Simulation summary

- Ca₃NF₃ (space group Pm3̄m): a learned potential, harmonic, at constant volume, without any electrons' part, on a structure that the potential relaxed and DFT didn't constant-volume heat capacity CV at 298 K (MLIP, harmonic approximation) 151.2 J/(mol K)